compound  space group  case  method  remark  result
NbIr–AlN (000-1) interface  -  -  r²SCAN with HSE06 band edges  this method failed its lab check  φBn 1.77 eV; φBp 3.84 eV
Sc4C2Bi  R-3m  -  r²SCAN  -  volume dependence of the magnetic moment, ∂ln m/∂ln V 0.45; bulk modulus 88.7 GPa
ZrFe4Si2  #58  -  r²SCAN  -  modulus of rigidity 76 GPa; Young's modulus E 194 GPa
ScAl3–3C-SiC (001) interface  -  -  r²SCAN with HSE06 band edges  this method failed its lab check  φBn 0.35 eV; φBp 1.87 eV
Cd2Te3O8  #15  temperature: 300  Boltzmann equation in PET-MAD, on a structure that the potential relaxed and DFT didn't  -  orientation-averaged phonon thermal conductivity at 300 K excluding phonon-isotope scattering (BTE with MLIP force constants) 1.20 W/m-K; ratio of coherences' conductivity κC to total lattice thermal conductivity at 300 K (Boltzmann equation, machine-learned force field) 28.85 %; relative weight of the four-phonon channel in the scattering of phonons that carry heat, from MLIP-based Boltzmann transport at 300 K 17.1 %; phonon MFP at 50% of cumulative κL at 300 K from the Boltzmann transport equation with an MLIP 10.3 nm
La2InGaSe5  Cmc21  -  r²SCAN+rVV10  -  magnitude of e²qQ/h at the Ga site 13.4 MHz; highest ν_NQR(Ga) 6.86 MHz
Bi2MgTiO6  #146  -  r²SCAN  -  E_f -2.3 eV/atom
C2H8CaO6P2  #15  -  r²SCAN+rVV10  -  elastic stiffness C46 -0.2 GPa